F4RbTi (space group Cmcm); r²SCAN+U; hole mass (along a) 9.4 m_e; hole mass (along c) 10 m_e
scheelite-type ErNaO8W2 (space group I-4); r2SCAN; hole mass (in the ab plane) 2.6 m_e; hole mass (along c) 14 m_e
K3O3PS (space group P21/m); r2SCAN; hole mass (along b) 6.3 m_e; hole mass (at 16° from a) 22 m_e
CsHgVBr6 (space group C2); r²SCAN+U+rVV10; hole mass (along b) 7.3 m_e; hole mass (normal to the bc plane) 21 m_e
O4UZn (space group Cmmm); r2SCAN; hole mass (along a) 2.1 m_e; hole mass (along c) 2.7 m_e; hole mass (along b) 4.9 m_e
Cl2F4NaV (space group C2/m); r2SCAN; hole mass (along b) 4.2 m_e; hole mass (at 6° from c) 4.2 m_e; hole mass (at 6° from the normal to the bc plane) 14 m_e
Cs5CuO2Se (space group P4/mmm); r²SCAN+rVV10; hole mass (in the ab plane) 1.9 m_e
Cs3F7Ti (space group P4/mbm); r2SCAN; hole mass (in the ab plane) 2.3 m_e
CrCuSe3Sr (space group P21/m); r2SCAN; hole mass (along b) 0.32 m_e; hole mass (at 4° from the normal to the bc plane) 4.5 m_e; hole mass (at 4° from c) 38 m_e
Pt(SO4)2 (space group P21/c); r²SCAN+rVV10; hole mass (along b) 5.0 m_e; hole mass (along c) 5.3 m_e; hole mass (normal to the bc plane) 35 m_e
LaScTe3 (space group Pnma); r²SCAN+rVV10; hole mass (along b) 0.18 m_e; hole mass (along c) 0.57 m_e; hole mass (along a) 0.62 m_e
TlAg2CoF8 (space group P2/m); r²SCAN+U; hole mass (at 5° from [10−1]) 6.9 m_e; hole mass (at 2° from [101]) 14 m_e; hole mass (along b) 15 m_e
CuOSSb (space group P4/nmm); r2SCAN; hole mass (in the ab plane) 0.44 m_e; hole mass (along c) 2.0 m_e
GaLi4S8Sc3 (space group R-3m); r2SCAN; hole mass (in the ab plane) 0.55 m_e; hole mass (along c) 3.1 m_e
NiTc2O8 (space group P-3m1); r²SCAN+U+rVV10; hole mass (in the ab plane) 4.8 m_e; hole mass (along c) 6.6 m_e
Br2N2Sr (space group C2/m); r²SCAN+rVV10; hole mass (at 2° from a) 4.5 m_e; hole mass (along b) 5.1 m_e; hole mass (at 2° from the normal to the ab plane) 34 m_e
Sr2(C2HO4)2(C2O4)·2H2O (space group P21/c); r²SCAN+rVV10; hole mass (along c) 2.9 m_e; hole mass (normal to the bc plane) 26 m_e
Ta2Sb2S7 (space group Imm2); r²SCAN+rVV10; hole mass (along a) 0.86 m_e; hole mass (along b) 3.8 m_e; hole mass (along c) 4.0 m_e
ordered GaTe0.25Se0.75 (space group P63mc); r²SCAN+rVV10; hole mass (in the ab plane) 1.0 m_e; hole mass (along c) 0.17 m_e
H4O9Si2V3 (space group P31m); r²SCAN+U+rVV10; hole mass (in the ab plane) 2.9 m_e
ClO3TlU (space group P21/m); r²SCAN+rVV10; hole mass (along b) 3.1 m_e; hole mass (at 10° from [10−1]) 3.4 m_e; hole mass (at 2° from [101]) 12 m_e
Ca2LuO6Sb (space group R-3); r2SCAN; hole mass (in the ab plane) 2.0 m_e; hole mass (along c) 2.0 m_e
C20H36Sn2 (space group P-1); r²SCAN+rVV10; hole mass (at 7° from a) 2.1 m_e; hole mass (at 6° from c) 9.6 m_e; hole mass (normal to the ac plane) 42 m_e
Rb2TbHoTe4 (space group P2/m); r²SCAN+rVV10; hole mass (along b) 0.37 m_e; hole mass (along a) 0.37 m_e; hole mass (normal to the ab plane) 2.5 m_e